Computed values

Zr2HfCo2S8 (#12)
functional: PBEsol+DMFT
maximum long-time d-shell magnetic moment in the paramagnetic phase: 0.450 Bohr magnetons
largest unscreened (instantaneous) d-shell local moment: 1.392 Bohr magnetons
m*/m_band: 1.515

V2Ni2O7 (#15), with the lattice vectors of Zn2V2O7
functional: PBEsol+DMFT
maximum long-time d-shell magnetic moment in the paramagnetic phase: 1.846 Bohr magnetons
largest unscreened (instantaneous) d-shell local moment: 1.894 Bohr magnetons

RbNiInCl6 (P312), neutral Rb interstitial, 27-atom cell
functional: PBEsol+DMFT
maximum long-time d-shell magnetic moment in the paramagnetic phase: 1.907 Bohr magnetons
largest unscreened (instantaneous) d-shell local moment: 1.935 Bohr magnetons

Ni4PtFe (#12)
functional: PBEsol+DMFT
maximum long-time d-shell magnetic moment in the paramagnetic phase: 2.589 Bohr magnetons
largest unscreened (instantaneous) d-shell local moment: 2.803 Bohr magnetons

C10H14N4NiO10 (#2), at a pressure of 2 GPa
functional: PBEsol+DMFT
maximum long-time d-shell magnetic moment in the paramagnetic phase: 1.854 Bohr magnetons
largest unscreened (instantaneous) d-shell local moment: 1.897 Bohr magnetons

FeMn2 (#15)
functional: PBEsol+DMFT
maximum long-time d-shell magnetic moment in the paramagnetic phase: 0.352 Bohr magnetons
largest unscreened (instantaneous) d-shell local moment: 2.063 Bohr magnetons
m*/m_band: 1.483

La2OsRhSi4 (Amm2), -2% uniaxial strain along [100]
functional: PBEsol+DMFT
maximum long-time d-shell magnetic moment in the paramagnetic phase: 0.028 Bohr magnetons
largest unscreened (instantaneous) d-shell local moment: 1.170 Bohr magnetons
m*/m_band: 1.009

SnGa2Co2 (#164)
functional: PBEsol+DMFT
maximum long-time d-shell magnetic moment in the paramagnetic phase: 0.179 Bohr magnetons
largest unscreened (instantaneous) d-shell local moment: 1.359 Bohr magnetons
m*/m_band: 1.378

PdFe3Co4 (#187)
functional: PBEsol+DMFT
maximum long-time d-shell magnetic moment in the paramagnetic phase: 1.748 Bohr magnetons
largest unscreened (instantaneous) d-shell local moment: 2.370 Bohr magnetons
m*/m_band: 2.927

Al4Fe5Ge (#123)
functional: PBEsol+DMFT
maximum long-time d-shell magnetic moment in the paramagnetic phase: 0.585 Bohr magnetons
largest unscreened (instantaneous) d-shell local moment: 1.724 Bohr magnetons
m*/m_band: 1.618

Cr2Sc2Sr3As2O5 (#139)
functional: PBEsol+DMFT
maximum long-time d-shell magnetic moment in the paramagnetic phase: 3.428 Bohr magnetons
largest unscreened (instantaneous) d-shell local moment: 3.715 Bohr magnetons

BaLaNiPO6 (Cm)
functional: PBEsol+DMFT
maximum long-time d-shell magnetic moment in the paramagnetic phase: 1.873 Bohr magnetons
largest unscreened (instantaneous) d-shell local moment: 1.909 Bohr magnetons

CoMn8 (#139)
functional: PBEsol+DMFT
remark: not the ground state
maximum long-time d-shell magnetic moment in the paramagnetic phase: 0.660 Bohr magnetons
largest unscreened (instantaneous) d-shell local moment: 2.120 Bohr magnetons
m*/m_band: 1.763

MnCoCaGe2 (#119)
functional: PBEsol+DMFT
maximum long-time d-shell magnetic moment in the paramagnetic phase: 2.698 Bohr magnetons
largest unscreened (instantaneous) d-shell local moment: 3.083 Bohr magnetons

Al3CuCo3Ir (#99)
functional: PBEsol+DMFT
maximum long-time d-shell magnetic moment in the paramagnetic phase: 1.308 Bohr magnetons
largest unscreened (instantaneous) d-shell local moment: 1.742 Bohr magnetons
m*/m_band: 3.152

hexagonal TiB2
functional: PBEsol+DMFT
maximum long-time d-shell magnetic moment in the paramagnetic phase: 0.014 Bohr magnetons
largest unscreened (instantaneous) d-shell local moment: 1.551 Bohr magnetons

V2NiCoSb4 (#164)
functional: PBEsol+DMFT
maximum long-time d-shell magnetic moment in the paramagnetic phase: 0.684 Bohr magnetons
largest unscreened (instantaneous) d-shell local moment: 2.117 Bohr magnetons
m*/m_band: 1.532

NiCoPt4 (#129)
functional: PBEsol+DMFT
maximum long-time d-shell magnetic moment in the paramagnetic phase: 1.334 Bohr magnetons
largest unscreened (instantaneous) d-shell local moment: 1.803 Bohr magnetons
m*/m_band: 2.097

ordered W0.75Mo0.25S1.5Te0.5 (#187), neutral Mo-on-Te antisite defect (Mo_Te), calculated in a cell of 36 atoms
functional: PBEsol+DMFT
maximum long-time d-shell magnetic moment in the paramagnetic phase: 0.473 Bohr magnetons
largest unscreened (instantaneous) d-shell local moment: 1.811 Bohr magnetons

(100) Ni2PtW surface (#119), 3.6 Å thick film
functional: PBEsol+DMFT
maximum long-time d-shell magnetic moment in the paramagnetic phase: 0.113 Bohr magnetons
largest unscreened (instantaneous) d-shell local moment: 1.055 Bohr magnetons
m*/m_band: 1.240

Cu4RuTa (#216)
functional: PBEsol+DMFT
maximum long-time d-shell magnetic moment in the paramagnetic phase: 0.106 Bohr magnetons
largest unscreened (instantaneous) d-shell local moment: 1.492 Bohr magnetons
m*/m_band: 1.042

CuAu-type PtNi, Cr substitutional on Ni (Cr_Ni), substituted fraction x = 1/16
functional: PBEsol+DMFT
maximum long-time d-shell magnetic moment in the paramagnetic phase: 2.655 Bohr magnetons
largest unscreened (instantaneous) d-shell local moment: 3.148 Bohr magnetons

ordered Ni3Sn0.5Ge0.5Se4 (#44)
functional: PBEsol+DMFT
maximum long-time d-shell magnetic moment in the paramagnetic phase: 0.358 Bohr magnetons
largest unscreened (instantaneous) d-shell local moment: 1.075 Bohr magnetons
m*/m_band: 1.986

AuRhLa2C (#123)
functional: PBEsol+DMFT
maximum long-time d-shell magnetic moment in the paramagnetic phase: 0.068 Bohr magnetons
largest unscreened (instantaneous) d-shell local moment: 1.269 Bohr magnetons
m*/m_band: 1.027